| crystal | symmetry | method | result |
|---|---|---|---|
| TiRuRhSb | I-4m2, No. 119 | r2SCAN meta-GGA | absorption cross section per particle volume (C_abs/V) for a small sphere immersed in water, 400 to 700 nm 7.0 μm²/μm³; absorption cross section per particle volume (C_abs/V) for a small sphere immersed in water, 700 to 1350 nm 3.0 μm²/μm³ |
| YRuGa | Pnma | r2SCAN meta-GGA | average Bader volume per Y atom 15.6 Å³; average Bader volume per Ru atom 23.6 Å³; average Bader volume per Ga atom 17.6 Å³ |
| FrPtAtO6 | P312, No. 149 | r2SCAN meta-GGA | energy above hull (E_hull) 64 meV atom⁻¹; volumetric mass density 6.93 g/cm^3; SOC-corrected formation energy -0.599 eV per atom |
| MnTiO4 | Cmmm, No. 65 | r2SCAN+U, quasi-harmonic to first order | αV/3 (300 K, r2SCAN+U) 5.8 ppm/°C; r²SCAN+U average coefficient of linear thermal expansion between 300 and 1000 K 7.4 ppm/°C; r2SCAN+U Grüneisen parameter γ at 300 K 1.32; (∂p/∂T)_V (300 K, r2SCAN+U) 3.98 MPa/K |
| Nb3Mo3Al2 | R32 | r2SCAN meta-GGA | volumetric mass density 7.94 g/cm^3; energy relative to competing phases 30 meV atom⁻¹; cohesive energy of the solid 5.68 eV per atom; D(EF) 0.94 per eV per atom |
| Y2Ag3Zn | Pmm2 | r2SCAN meta-GGA | ΔEf -0.3 eV per atom |
| Fe4Co5 | I4/mmm, No. 139 | r2SCAN meta-GGA | saturation magnetisation μ_0M_s 2.36 T; spin polarization ratio at the Fermi level -58 % |
| MgAgAl | Amm2 | r2SCAN meta-GGA | shortest Ag–Al bond length 2.61 angstrom; NN Al–Al separation 2.61 angstrom; shortest Mg–Ag bond length 3.02 angstrom |